{"compound": "tetragonal YbRuRhGe2", "space_group": "No. 119", "method": "r²SCAN", "EFG tensor eigenvalue V_zz for Ge [×10²¹ V/m²]": 5.77, "germanium electric field gradient (EFG) asymmetry parameter": 0.75, "magnitude of the Ge quadrupole coupling constant [MHz]": 27.3, "highest-frequency Ge NQR line [MHz]": 4.34}
{"compound": "cubic Ba2Sr6RhAu", "space_group": "No. 225", "method": "r²SCAN", "EFG tensor eigenvalue V_zz for Au [×10²¹ V/m²]": 0.00}